- chalcopyrite LiInSe₂ [No. 122]: r²SCAN+rVV10 cell volume V 413.4 Å³, number of atoms in the cell 16, volume per atom 25.84 Å³
- In₄NAs₂Sb [No. 156]: LDA cell volume V 205.1 Å³, number of atoms in the cell 8
- YPO₄ [No. 141]: r2SCAN cell volume V (Z = 4) 247.6 Å³
- Mg₂SiB₂ [No. 187]: r2SCAN cell volume V (Z = 1) 63.90 Å³